[PBEsol+DMFT at 600 K with a fixed double counting] Zr₂Ni₁₂P₇ (#174): proportion of states on the magnetic ions at the poorer edge of the DMFT band gap, defined as 0 if the gap is absent or set by a broad band = 0.00 %
[r2SCAN meta-GGA] Cu₃O (#162), at p = 12 GPa: cell volume per atom = 10.0 Å³/atom
[r2SCAN meta-GGA] NdAg₆Zn₆(001) slab (#71): specific surface energy = 1.08 J/m^2
[PBEsol+D3(BJ)] AcScTeO6 (P312), +1% uniaxial strain along [0001]: lowest zone-centre optic mode frequency (negative when imaginary) = 87.33 cm⁻¹
[r2SCAN meta-GGA] TaNbInC (#164): optical reflectivity R at 450 nm = 49 %, optical reflectivity R at 550 nm = 47 %, optical reflectivity R at 633 nm = 45 %, optical reflectivity R at 650 nm = 45 %
[r2SCAN+rVV10] Au(111) on SiC(10−10) (4H structure) (remark: this method failed its lab check): interfacial cleavage energy = 2.45 J/m^2, adhesion work (no more than twice the surface energy of the metal) = 2.45 J/m^2, angle of contact = 0 deg; vs experimental value: Au on SiC: work of adhesion = 0.26 J/m² (1423 K, liquid metal)
[r2SCAN meta-GGA] Pd₈PtIn₂ (#12): bare Drude plasma energy = 4.13 eV, lowest unscreened intraband plasma energy over electric-field directions = 3.55 eV, plasmonic figure of merit −ε′/ε″ at 633 nm = 0.52, αs (opaque sample) = 32 %, visible light transmittance of a 10 nm film = 26 %, width of the hyperbolic frequency range = 0.00 eV
[HSE06 hybrid DFT] Mg₃YLu₂Pd₂Au (#38) (remark: doubtful: it includes the strain energy of another functional's geometry): formation energy per atom = -0.74 eV per atom